Simulation summary

According to HSE06 hybrid DFT, MgP6N12H4 (space group Cmce) has a calculated direct gap Eg^dir of 5.68 eV and a calculated band gap with SOC of 5.64 eV.